At the r²SCAN+rVV10 level, orthorhombic Ra3SrPo4 (Cmmm, No. 65) shows a principal EFG component V_zz at the Sr site of 0.39 ×10²¹ V/m², an EFG asymmetry parameter η at the Sr site of 0.31, an abs(C_Q) for Sr of 2.91 MHz and a highest-frequency Sr NQR line of 0.481 MHz.
At the r²SCAN level, tetragonal Nb2RuPtSn2 (I-42d, No. 122) shows a principal EFG component V_zz at the Nb site of -1.94 ×10²¹ V/m², an EFG asymmetry parameter η at the Nb site of 0.80, an abs(C_Q) for Nb of 15.0 MHz, a highest-frequency Nb NQR line of 2.37 MHz, a principal EFG component V_zz at the Ru site of 1.10 ×10²¹ V/m² and an EFG asymmetry parameter η at the Ru site of 0.00.
At the r²SCAN level, orthorhombic praseodymium indate (Pnma, No. 62) shows a principal EFG component V_zz at the In site of -2.33 ×10²¹ V/m², an EFG asymmetry parameter η at the In site of 0.92, an abs(C_Q) for In of 43.5 MHz and a highest-frequency In NQR line of 6.72 MHz.
According to r²SCAN, tetragonal TiFe2Ir (P4/mmm, No. 123) has a principal EFG component V_zz at the Ti site of 1.47 ×10²¹ V/m², an EFG asymmetry parameter η at the Ti site of 0.00, an abs(C_Q) for Ti of 8.78 MHz, a highest-frequency Ti NQR line of 1.88 MHz and a principal EFG component V_zz at the Fe site of 1.05 ×10²¹ V/m².
According to r²SCAN, rhombohedral CaYMg17 (R3m, No. 160) has a principal EFG component V_zz at the Ca site of 0.33 ×10²¹ V/m², an EFG asymmetry parameter η at the Ca site of 0.00, an abs(C_Q) for Ca of 0.330 MHz, a highest-frequency Ca NQR line of 0.071 MHz, a principal EFG component V_zz at the Y site of 0.91 ×10²¹ V/m² and an EFG asymmetry parameter η at the Y site of 0.00.
At the r²SCAN level, hexagonal LaY2Si6 (P6/mmm, No. 191) shows a principal EFG component V_zz at the La site of 2.70 ×10²¹ V/m², an EFG asymmetry parameter η at the La site of 0.00, an abs(C_Q) for La of 13.4 MHz, a highest-frequency La NQR line of 2.88 MHz, a principal EFG component V_zz at the Y site of -2.09 ×10²¹ V/m² and an EFG asymmetry parameter η at the Y site of 0.00.
According to r²SCAN+rVV10, orthorhombic CrGeOS (Imm2, No. 44) has a principal EFG component V_zz at the S site of -0.78 ×10²¹ V/m², an EFG asymmetry parameter η at the S site of 0.54, an abs(C_Q) for S of 1.31 MHz and a highest-frequency S NQR line of 0.688 MHz.
According to r²SCAN, tetragonal Ti5IrGa2 (I4/mmm, No. 139) has a principal EFG component V_zz at the Ga site of -1.03 ×10²¹ V/m², an EFG asymmetry parameter η at the Ga site of 0.01, an abs(C_Q) for Ga of 4.26 MHz and a highest-frequency Ga NQR line of 2.13 MHz.